Calculated properties

Task: estimate the r²SCAN result for Pb2CdUO8 (space group Cmmm).
Answer: conduction-band effective mass along c 0.78 m₀, me* along a 3.0 m₀ and b-axis electron effective mass 5.1 m₀

Task: estimate the r²SCAN+rVV10 result for C12H16O7 (space group P-1).
Answer: me* at 10° from [1−10] 5.6 m₀ and me* at 15° from [110] 20 m₀

Q: What does r²SCAN+rVV10 give for FrMnAs (space group P4/nmm)?
A: The conduction-band effective mass parallel to the ab plane is 0.17 m₀ and the conduction-band effective mass along c is 0.26 m₀.

Q: What does r²SCAN+rVV10 give for KCdBr2Cl (space group P21/m)?
A: The b-axis electron effective mass is 0.33 m₀, the me* at 14° from [10−1] is 0.43 m₀ and the me* at 12° from [101] is 0.51 m₀.

Task: estimate the r²SCAN+rVV10 result for Ca5SnTe6 (space group C2/m).
Answer: me* at 6° from [101] 0.38 m₀, b-axis electron effective mass 0.39 m₀ and me* at 6° from [10−1] 0.41 m₀

Task: estimate the r²SCAN result for calcium metasilicate (CaSiO3) (space group C2/c).
Answer: me* at 25° from [10−1] 0.43 m₀, b-axis electron effective mass 0.48 m₀ and me* at 10° from [101] 0.54 m₀

Q: What does r²SCAN+U give for Cd2Co3O8 (space group P-1)?
A: The conduction-band effective mass at 2° from the a axis is 2.9 m₀, the electron effective mass m* along a direction tilted 7° from the reciprocal axis b* is 9.0 m₀ and the electron effective mass along a direction 19° from [001] is 11 m₀.

Task: estimate the r²SCAN+rVV10 result for Rb3LiTh2S6 (space group C2/m).
Answer: me* at 17° from [10−1] 0.82 m₀, me* at 11° from [101] 0.94 m₀ and b-axis electron effective mass 0.95 m₀

Q: What does r²SCAN give for LiAgCuCl4 (space group Imma)?
A: The me* along a is 1.0 m₀, the b-axis electron effective mass is 1.7 m₀ and the conduction-band effective mass along c is 1.8 m₀.

Task: estimate the r²SCAN result for FrPd2O3 (space group R-3m).
Answer: conduction-band effective mass parallel to the ab plane 6.7 m₀ and conduction-band effective mass along c 9.6 m₀

Q: What does r²SCAN+rVV10 give for C9H7BrN2O4 (space group P21)?
A: The b-axis electron effective mass is 9.7 m₀.

Task: estimate the r²SCAN result for La3BiO7 (space group Cmcm).
Answer: b-axis electron effective mass 0.74 m₀, conduction-band effective mass along c 0.96 m₀ and me* along a 1.0 m₀